Calculated properties

DFT-r2SCAN predicts that La4InGe2 [I-42d] has an unscreened plasma energy of the conduction electrons of 1.57 eV, a minimum unscreened ħω_p over polarizations of 1.49 eV, a first (lowest) plasmon energy of 12.54 eV, a percentage of solar radiation absorbed by an opaque slab of 49 %, a VLT (10 nm film) of 29 % and a hyperbolic spectral bandwidth Δ(ħω) of 0.00 eV.